{"formula": "CuAgAl2Te4", "sg": "C2", "xc": "DFT-LDA", "cell volume V (16 atoms) [Å³]": 448.6}
{"formula": "orthorhombic In₂SSe₂", "sg": "Immm, #71", "xc": "WC", "unit-cell volume (Z = 2) [Å³]": 247.3}
{"formula": "rhombohedral NiCu₅Al₂", "sg": "R3̄m, #166", "xc": "PET-OMat-S (machine-learned potential)", "conventional cell volume (hexagonal axes, 24 atoms) [Å³]": 292.9}
{"formula": "tetragonal TmNi₂Ge₂", "sg": "I4/mmm, #139", "xc": "DFT (PBEsol)", "unit-cell volume (10 atoms) [Å³]": 153.0}
{"formula": "triclinic MnAs₄", "sg": "P1̄, #2", "xc": "r2SCAN+rVV10", "conventional cell volume [Å³]": 178.7, "number of atoms in the cell": 10}
{"formula": "orthorhombic NiIn₈Se₆", "sg": "Pnnm, #58", "xc": "r2SCAN+rVV10", "unit cell volume (Z = 2) [Å³]": 783.0, "volume per atom [Å³]": 26.10}
{"formula": "monoclinic VO₃H", "sg": "P2₁/m, #11", "xc": "r2SCAN+rVV10", "unit cell volume [Å³]": 311.1, "number of formula units Z": 6, "volume per atom [Å³]": 10.37}
{"formula": "trigonal SnGe₂S₃", "sg": "P3̄m1, #164", "xc": "DFT (PBE)", "unit cell volume [Å³]": 129.3, "number of atoms in the cell": 6}
{"formula": "tetragonal MgK₂ZnH₂F₄", "sg": "I4/mmm, #139", "xc": "B3LYP", "unit cell volume [Å³]": 276.9, "number of formula units Z": 2, "volume per atom [Å³]": 13.85}
{"formula": "LiInBr2", "sg": "I-42d", "xc": "r2SCAN meta-GGA", "unit cell volume [Å³]": 474.7, "number of formula units Z": 4}
{"formula": "orthorhombic ZnAl₂O₄", "sg": "Imma, #74", "xc": "PET-OMat-S (machine-learned potential)", "cell volume [Å³]": 273.9, "number of atoms in the cell": 28, "volume per atom [Å³]": 9.783}
{"formula": "rhombohedral In₄SSe₃Te₂", "sg": "R3m, #160", "xc": "r2SCAN+D3(BJ)", "cell volume (hexagonal axes) [Å³]": 801.4, "number of formula units Z": 3}
{"formula": "orthorhombic CaInSn₄", "sg": "Immm, #71", "xc": "SCAN+rVV10", "unit cell volume [Å³]": 324.2, "number of atoms in the cell": 12}
{"formula": "tetragonal Co₂PtS₃", "sg": "P4̄m2, #115", "xc": "r2SCAN+rVV10", "unit cell volume [Å³]": 213.0, "number of formula units Z": 2}
{"formula": "orthorhombic SrZrO₃", "sg": "Cmcm, #63", "xc": "PET-OMAD-S (machine-learned potential)", "unit-cell volume [Å³]": 547.5, "number of atoms in the cell": 40, "volume per atom [Å³]": 13.69}
{"formula": "GdPdZn2Al", "sg": "Imm2", "xc": "BEEF-vdW", "unit cell volume (10 atoms) [Å³]": 192.7}